First-principles data

AgF (P6_3/mmc), biaxially strained by -1.2% in the (0001) plane | PBEsol | lowest optical phonon frequency at Γ (imaginary shown as negative) 49.39 cm-1
AgPdRhTi (Pmmm), same cell size and shape as ZrRhPdAg | r²SCAN | lowest optical phonon frequency at Γ (imaginary shown as negative) -73.08 cm-1
RhBO3 (R-3c) | PET-OMat-S (machine-learned potential) | lowest optical phonon frequency at Γ (imaginary shown as negative) 250.3 cm-1
SnO2 (I4/m), on the lattice of PbO2 | HSE06 | lowest optical phonon frequency at Γ (imaginary shown as negative) 78.55 cm-1
AuIn3P4 (I-42m) | PET-OMAD-S (machine-learned potential) | lowest optical phonon frequency at Γ (imaginary shown as negative) 51.48 cm-1
BiMgSbF12 (P1), biaxially strained by +1.5% in the (001) plane | r2SCAN+D3(BJ) | lowest optical phonon frequency at Γ (imaginary shown as negative) 72.13 cm-1
NaLi2Nb3O6 (Cm) | GAM | lowest optical phonon frequency at Γ (imaginary shown as negative) 144.0 cm-1
Mo3Ta2C2N3 (P3m1) | SevenNet-l3i5 (machine-learned potential) | lowest optical phonon frequency at Γ (imaginary shown as negative) 62.92 cm-1
InP, +1.6% [110] uniaxial strain | r²SCAN | lowest optical phonon frequency at Γ (imaginary shown as negative) 291.6 cm-1 | isotropic average of the lattice thermal conductivity tensor at 300 K 71.31 W/m·K | lattice thermal conductivity (κxx + κyy + κzz)/3 at 300 K with one isotope per element 72.00 W/m·K [lab value: InP (F-43m): thermal conductivity 0.68 W/(cm K) (300 K, n-type)]
GaMoNbSc (P4mm), +1% biaxial strain in (110), no Poisson relaxation | PBEsol | lowest optical phonon frequency at Γ (imaginary shown as negative) 117.3 cm-1
PdFe4Hf (F-43m), [110]–[001] shear strain: +4.5% | r²SCAN | lowest optical phonon frequency at Γ (imaginary shown as negative) 112.6 cm-1
Mo2TaSi6 (C222) | PBEsol | lowest optical phonon frequency at Γ (imaginary shown as negative) 156.3 cm-1 | electron-phonon coupling constant λ 0.269 | conduction-electron mean free path at 300 K 7.090 nm
Na2PdI6 (R-3) | rev-vdW-DF2 | lowest optical phonon frequency at Γ (imaginary shown as negative) 36.64 cm-1
HfVS2Se2 (C2/m) | rVV10 | lowest optical phonon frequency at Γ (imaginary shown as negative) 51.04 cm-1
NiPdCaP2 (I-4m2) | r²SCAN | lowest optical phonon frequency at Γ (imaginary shown as negative) 103.8 cm-1
Zn4BeS3Te2 (R3m), biaxially strained by +1% in the (10-10) plane | PBEsol | lowest optical phonon frequency at Γ (imaginary shown as negative) 33.55 cm-1
Si4GeSn3 (Amm2) | PBEsol | lowest optical phonon frequency at Γ (imaginary shown as negative) 49.30 cm-1
Zn2Ge2Bi3As (C2) | r²SCAN | lowest optical phonon frequency at Γ (imaginary shown as negative) 38.78 cm-1
Ca2HfZrP4 (P2/m) | PBEsol | lowest optical phonon frequency at Γ (imaginary shown as negative) 96.64 cm-1
ZrSrP2O8 (P-3m1) | r²SCAN | lowest optical phonon frequency at Γ (imaginary shown as negative) -41.02 cm-1
Ca2NH (P-3m1) | vdW-DF2 | lowest optical phonon frequency at Γ (imaginary shown as negative) -150.7 cm-1
In4S2Te3Se (P1) | SevenNet-0 (machine-learned potential) | lowest optical phonon frequency at Γ (imaginary shown as negative) 33.54 cm-1
PtPdSe4 (C2/m), +1.5% biaxial strain in the (100) plane | r2SCAN+D3(BJ) | lowest optical phonon frequency at Γ (imaginary shown as negative) 89.35 cm-1
NS (P2_1/c) | HSE06+D3 (remark: doubtful: a label or description may not fit the structure that was computed) | lowest optical phonon frequency at Γ (imaginary shown as negative) 62.22 cm-1